Calculated properties

orthorhombic magnesium germanium nitride [Pna21, orthorhombic], N_Ge, in the growth that favours it most | r²SCAN with HSE06 band edges | formation energy at the VBM for charge state +1: 6.39 eV | formation energy at the VBM for charge state 0: 8.22 eV | formation energy at the VBM for charge state -1: 11.22 eV
monoclinic YSbSe3 [P21/m, monoclinic], Se_Sb, in the growth that favours it most | r²SCAN+rVV10 with HSE06 band edges | formation energy at the VBM for charge state +1: 1.37 eV | formation energy at the VBM for charge state 0: 1.59 eV | formation energy at the VBM for charge state -1: 2.02 eV | formation energy at the VBM for charge state -2: 2.82 eV | formation energy at the VBM for charge state -3: 3.10 eV
monoclinic ZnGeAsP [Cc, monoclinic], V_As, in the growth that favours it most | r²SCAN with HSE06 band edges (remark: further charges may be stable) | formation energy at the VBM for charge state +1: 2.06 eV | formation energy at the VBM for charge state 0: 1.85 eV | formation energy at the VBM for charge state -1: 2.45 eV
zinc-blende boron monophosphide, Si_B, in the growth that favours it most | r²SCAN with HSE06 band edges (remark: further charges may be stable) | formation energy at the VBM for charge state +1: 0.39 eV | formation energy at the VBM for charge state 0: 2.30 eV
rhombohedral CsPrS2 [R-3m, rhombohedral], Cs_i, in the growth that favours it most | r²SCAN+rVV10 with HSE06 band edges | formation energy at the VBM for charge state +1: -0.35 eV | formation energy at the VBM for charge state 0: 2.61 eV
monoclinic Hg2Ge2AsP3 [C2, monoclinic], C_P, site 2b at 0 0.27 0.5, in the growth that favours it most | r²SCAN with HSE06 band edges | formation energy at the VBM for charge state 0: 2.88 eV | formation energy at the VBM for charge state -1: 2.89 eV
monoclinic Zn3Se2S [Cc, monoclinic], S_i, in the growth that favours it most | r²SCAN with HSE06 band edges (remark: further charges may be stable) | formation energy at the VBM for charge state 0: 2.47 eV | formation energy at the VBM for charge state -2: 7.80 eV
orthorhombic Ba4AgAuO6 [Cmcm, orthorhombic], V_Ba, site 8e at 0.35 0 0, in the growth that favours it most | r²SCAN with HSE06 band edges (remark: further charges may be stable) | formation energy at the VBM for charge state -1: 3.37 eV | formation energy at the VBM for charge state -2: 4.01 eV